| Crystal | Symmetry | System | Method | Magnetic disordering energy [meV per spin] | Local magnetic moment size in the magnetically disordered state relative to the ordered state [%] | P(spin-disordered) − P(spin-ordered) [GPa] |
|---|---|---|---|---|---|---|
| Gd2Sc2OsCl4 | Cc | transition: Néel | a cell of disordered spins (PBE+U) | 5 | 100 | 0.0 |